First-principles data

Formula & Symmetry & Theory & Remark & Highest Γ-point phonon frequency [cm-1] \\
\hline
orthorhombic Au1 Cs1 Hg1 Te2 & Cmme, no. 67 & DFT-PBEsol & without LO-TO splitting & 197 \\